First-principles data

Li2NiPtO4 [Imma, no. 74]
functional: r2SCAN+U
density: 7.33 g/cm³
energy above competing phases: 26 meV/atom

TlInS2 [R-3m, no. 166]
functional: rev-vdW-DF2
density: 6.57 g/cm³
energy above competing phases: -31 meV/atom

TiAgRu2 [I-4m2, no. 119]
functional: DFT (PBEsol)
density: 10.30 g/cm³
mean distance to the nearest neighbour: 2.714 Å
lattice constant a: 3.839 Å
lattice constant c: 7.833 Å
mean distance from the Ru site to its 12 nearest neighbours: 2.733 Å

AlSbO3 [R-3, no. 148]
functional: r2SCAN+D4
density: 4.68 g/cm³

V2ZnC [R-3m, no. 166]
functional: DFT (r2SCAN)
density: 6.33 g/cm³
energy above competing phases: 26 meV/atom
cohesive energy: 5.02 eV/atom
states at Fermi level: 0.54 per eV per atom

AgAuCl4 [I4/m, no. 87]
functional: rev-vdW-DF2
density: 5.14 g/cm³

Tl2MnF6 [F-43m, no. 216]
functional: r2SCAN+U
density: 6.17 g/cm³
energy above competing phases: 77 meV/atom

KLaPt4 [F-43m, no. 216]
functional: r2SCAN+rVV10
density: 13.71 g/cm³
energy above competing phases: -53 meV/atom
cohesive energy: 5.73 eV/atom
states at Fermi level: 0.68 per eV per atom

S2Br2 [Aea2, no. 41]
functional: r2SCAN+rVV10
density: 3.08 g/cm³
energy above competing phases: 19 meV/atom
cohesive energy: 2.31 eV/atom

Y4Ir3 [I-43d, no. 220]
functional: DFT (PBE)
density: 9.74 g/cm³
energy above competing phases: 67 meV/atom
cohesive energy: 6.25 eV/atom
states at Fermi level: 0.48 per eV per atom

Rb2NiPdF6 [I4/mmm, no. 139]
functional: r2SCAN+U
density: 4.85 g/cm³

Al2SiO5 [Imm2, no. 44]
functional: DFT (r2SCAN)
density: 2.35 g/cm³
measured: Al2SiO5 (andalusite, Pnnm): density = 3.15 g/cm³ (printed as specific gravity)

AlW3N6 [C2/m, no. 12]
functional: DFT (r2SCAN)
density: 11.44 g/cm³
cohesive energy: 6.32 eV/atom

LaAgTi2O6 [R3, no. 146]
functional: DFT (r2SCAN)
density: 6.21 g/cm³
cohesive energy: 6.30 eV/atom

LaGaO3 [Imma]
functional: DFT (r2SCAN)
density: 7.23 g/cm³
energy above competing phases: -15 meV/atom
cohesive energy: 6.02 eV/atom
measured: LaGaO3 (perovskite, Pnma): density = 7.208 g/cm³ (from unit-cell volume)

NiPd3 [Pm-3m]
functional: DFT (r2SCAN)
density: 11.20 g/cm³
cohesive energy: 4.21 eV/atom
states at Fermi level: 1.29 per eV per atom